Simulation summary

We ran DFT (r2SCAN) on CaYGa₂ [Amm2, #38] and found that its bulk modulus is 55 GPa.
When TaGeSb [P4/nmm, #129] is calculated with DFT (r2SCAN), the bulk modulus is 137 GPa.
When Nb2VS4 [P21/m] is calculated with DFT (r2SCAN), the bulk modulus is 79 GPa.
We ran r2SCAN+U on CsFe2F6 [Pnma] and found that its bulk modulus is 41 GPa.
We ran DFT (PBEsol) on Ba₄AsSe₂Br [P2/m, #10] and found that its bulk modulus is 35 GPa.
When Y₃Sb₂P [P3̄m1, #164] is calculated with r2SCAN+rVV10, the bulk modulus is 73 GPa.
When Mg4NiPdAl2 [P-6m2] (1 + 1 superlattice) is calculated with MACE-MPA-0 (machine-learned potential), the bulk modulus is 73 GPa.
We ran DFT (r2SCAN) on Y₄Zn₂GaAl [R3̄m, #166] and found that its bulk modulus is 68 GPa.
When V5Mo4Cr [P4/mmm] is calculated with DFT (r2SCAN), the bulk modulus is 202 GPa.
When Co2Ir3 [R-3m] is calculated with DFT (r2SCAN), the bulk modulus is 299 GPa.
We ran MACE-MPA-0 (machine-learned potential) on La₃N₂S [P3̄m1, #164] and found that its bulk modulus is 97 GPa.
When Sr₂Ir₃O₈ [C2/m, #12] is calculated with DFT (r2SCAN), the bulk modulus is 129 GPa.
When Sr₄CuFe₃O₁₂ [Im3̄m, #229] is calculated with r2SCAN+U, the bulk modulus is 147 GPa.
When HfSeS [P3m1, #156] is calculated with r2SCAN+rVV10, the bulk modulus is 37 GPa.
When NbMnRuZn [F4̄3m, #216] is calculated with DFT (r2SCAN), the bulk modulus is 169 GPa.
We ran r2SCAN+rVV10 on C₂₆H₃₉Cl₂N₂O₄Sc [C2, #5] and found that its bulk modulus is 12 GPa.
When AgF2 [Cmce] is calculated with DFT (r2SCAN), the bulk modulus is 53 GPa.
We ran SevenNet-l3i5 (machine-learned potential) on AcLaTl2Te3Se [Pm] and found that its bulk modulus is 24 GPa.
We ran DFT (r2SCAN) on Th₆Mg₂₃ [Fm3̄m, #225] and found that its bulk modulus is 46 GPa.
When Ca2TaMoO6 [C2/m] is calculated with r2SCAN+U, the bulk modulus is 177 GPa.
When V2Mo2SSe7 [P3m1] is calculated with rVV10, the bulk modulus is 47 GPa.
We ran r2SCAN+U on MgV₂O₄ [C2/c, #15] and found that its bulk modulus is 186 GPa.
When simple hexagonal tin is calculated with r2SCAN+rVV10, the bulk modulus is 57 GPa. When Sn (I41/amd) is measured, the bulk modulus is 54.5 GPa.
We ran DFT (r2SCAN) on SrPbW₂O₈ [I4̄, #82] and found that its bulk modulus is 75 GPa.